| Crystal | Space group | Case | Theory | Result |
|---|---|---|---|---|
| BaSe$_{2}$ | #15 | mobile holes (h⁺) | HSE06+SOC | thermopower S with 1e+18 carriers/cm³ at 300 K 646 μV/K; thermopower S with 1e+19 carriers/cm³ at 300 K 447 μV/K; thermopower S with 1e+20 carriers/cm³ at 300 K 252 μV/K; thermopower S with 1e+21 carriers/cm³ at 300 K 77 μV/K |
| Fr$_{2}$AgBiBr$_{3}$Cl$_{3}$ | #42 | - | GAM | ⟨ε$_{∞}$⟩ 4.147; directionally averaged long-wavelength refractive index 2.037 |